tetragonal Ba2Sr4Bi3F2 (I4/mmm)
functional: r²SCAN+rVV10
energy above the hull (EAH): 62 meV per atom
E_coh per atom: 3.89 eV/atom
total density of states (TDOS) at E_F: 0.46 per eV per atom
unenhanced Sommerfeld coefficient γ: 11.9 mJ/(mol K²)
ρ: 5.91 g/cm³
E_form (SOC): -1.903 eV/atom

HfTiO (P2/c), 2 + 2 superlattice
functional: PBEsol+DMFT
Sommerfeld parameter γ: 2.277 mJ/(mol K²)

tetragonal LaIn2Ge (P4/mmm)
functional: DFT-r2SCAN
energy above the hull (EAH): 51 meV per atom
E_coh per atom: 3.69 eV/atom
total density of states (TDOS) at E_F: 0.43 per eV per atom
unenhanced Sommerfeld coefficient γ: 4.00 mJ/(mol K²)
ρ: 7.23 g/cm³

rhombohedral KYTe2 (R-3m)
functional: DFT-PBEsol
mean linear thermal expansivity at room temperature: 17.86 ppm/K
mode-averaged Grüneisen parameter at room temperature: 1.365
isobaric heat capacity at room temperature: 99.60 J/(mol K)
entropy (298.15 K): 176.60 J/(mol K)

amorphous In78Al13Mg9 oxide
functional: r²SCAN+rVV10
remark: a learned potential made the glass
S_vib at room temperature: 2.51 k_B per atom
zero-point energy (ZPE): 64.6 meV per atom

tetragonal MnFe (P4/mmm)
functional: PET-OMAD-S (machine-learned potential)
mean linear thermal expansivity at room temperature: 9.984 ppm/K
mode-averaged Grüneisen parameter at room temperature: 2.224
isobaric heat capacity at room temperature: 46.60 J/(mol K)
entropy (298.15 K): 52.44 J/(mol K)

tetragonal BaMnGa2Ge (P4/mmm), +1.2% biaxial strain parallel to (100)
functional: PBEsol+DMFT
Sommerfeld parameter γ: 7.830 mJ/(mol K²)

monoclinic Sc3Nb2C4 (C2/m)
functional: DFT-r2SCAN
energy above the hull (EAH): 83 meV per atom
E_coh per atom: 6.81 eV/atom
total density of states (TDOS) at E_F: 0.38 per eV per atom
unenhanced Sommerfeld coefficient γ: 8.01 mJ/(mol K²)
ρ: 5.01 g/cm³

cubic CrIr3 (Pm-3m)
functional: PBEsol+DMFT
Sommerfeld parameter γ: 17.544 mJ/(mol K²)

MoCr3N (Pm-3m)
functional: DFT-r2SCAN
energy above the hull (EAH): 319 meV per atom
E_coh per atom: 4.20 eV/atom
total density of states (TDOS) at E_F: 0.48 per eV per atom
unenhanced Sommerfeld coefficient γ: 5.70 mJ/(mol K²)
ρ: 7.61 g/cm³

Mg8Au2Al (Imm2)
functional: DFT-r2SCAN
energy above the hull (EAH): 44 meV per atom
E_coh per atom: 2.47 eV/atom
total density of states (TDOS) at E_F: 0.29 per eV per atom
unenhanced Sommerfeld coefficient γ: 7.5 mJ/(mol K²)
ρ: 4.70 g/cm³
E_form (SOC): -0.288 eV/atom

tetragonal BaRhCoP2 (I-4m2)
functional: PBEsol+DMFT
Sommerfeld parameter γ: 16.000 mJ/(mol K²)